{"formula": "Au2Ba5", "sg": "C2/c", "xc": "r²SCAN", "total DOS at the Fermi energy calculated with SOC [per eV per atom]": 1.01}
{"formula": "HfAgAu2", "sg": "Fm-3m", "xc": "r²SCAN", "total DOS at the Fermi energy calculated with SOC [per eV per atom]": 0.51}
{"formula": "Cu3Te4", "sg": "C2/m", "xc": "r²SCAN", "total DOS at the Fermi energy calculated with SOC [per eV per atom]": 0.52}
{"formula": "AuBi6Rh", "sg": "C2/m", "xc": "r2SCAN+rVV10", "total DOS at the Fermi energy calculated with SOC [per eV per atom]": 0.53}
{"formula": "Sr2Pd4SnGe3", "sg": "P-4m2", "xc": "r²SCAN", "total DOS at the Fermi energy calculated with SOC [per eV per atom]": 0.46}
{"formula": "LaPo2", "sg": "P4/nmm", "xc": "r2SCAN+rVV10", "total DOS at the Fermi energy calculated with SOC [per eV per atom]": 0.19}
{"formula": "AlHfIrPd", "sg": "F-43m", "xc": "r²SCAN", "total DOS at the Fermi energy calculated with SOC [per eV per atom]": 0.50}
{"formula": "Ni13Pt2", "sg": "P-1", "xc": "r²SCAN", "total DOS at the Fermi energy calculated with SOC [per eV per atom]": 0.96, "SOC-corrected cohesive energy [eV/atom]": 4.60}
{"formula": "HfPd7Ge2", "sg": "I4/mmm", "xc": "r²SCAN", "total DOS at the Fermi energy calculated with SOC [per eV per atom]": 0.21}
{"formula": "C2GaPTa4", "sg": "P-6m2", "xc": "r²SCAN", "total DOS at the Fermi energy calculated with SOC [per eV per atom]": 0.29}
{"formula": "Rh5Pt6Zn", "sg": "Immm", "xc": "r²SCAN", "total DOS at the Fermi energy calculated with SOC [per eV per atom]": 1.26, "SOC-corrected cohesive energy [eV/atom]": 5.01}
{"formula": "Au5Cu6In", "sg": "Cmmm", "xc": "r²SCAN", "total DOS at the Fermi energy calculated with SOC [per eV per atom]": 0.29}